At the vdW-DF-cx level, IrTe2 (space group Pnnm) shows a volume of the conventional unit cell of 144.5 Å³ and a number of atoms in the cell of 6.
At the LAK level, BaCaHf2O6 (space group P4/mmm) shows a volume of the conventional unit cell of 142.2 Å³ and a number of formula units Z of 1.
According to DFT (PBEsol), NbMoCo4 (space group F-43m) has a volume of the conventional unit cell of 285.2 Å³ and a number of formula units Z of 4.
At the r2SCAN meta-GGA level, WMo5 (space group Cmmm) shows a volume of the conventional unit cell of 188.3 Å³ and a number of formula units Z of 2.
According to r2SCAN+rVV10, CsRu2Au2Ga4 (space group I4/mmm) has a volume of the conventional unit cell (Z = 2) of 371.7 Å³.
At the AM05 level, BaPt2Al2 (space group I4/mmm) shows a volume of the conventional unit cell of 206.8 Å³ and a number of formula units Z of 2.
At the r2SCAN meta-GGA level, Cr5Ge (space group P-3m1) shows a volume of the conventional unit cell (Z = 2) of 163.3 Å³.
At the GFN1-xTB (tight binding) level, GeSi11 (space group Cm) shows a volume of the conventional unit cell (24 atoms) of 532.0 Å³.
At the rSCAN level, RbKCa2Sb2 (space group P4mm) shows a volume of the conventional unit cell of 242.4 Å³ and a number of formula units Z of 1.
According to r2SCAN meta-GGA, α-Ti (space group P63/mmc) has a volume of the conventional unit cell (2 atoms) of 34.62 Å³ and a volume per atom of 17.31 Å³.
At the DFT (PBEsol) level, NaAgO2 (space group C2/c) shows a volume of the conventional unit cell (Z = 4) of 241.0 Å³.
According to DFT (PBE), Ga7Sb6As (space group R3m) has a volume of the conventional unit cell (hexagonal axes, Z = 3) of 1224 Å³ and a volume per atom of 29.14 Å³.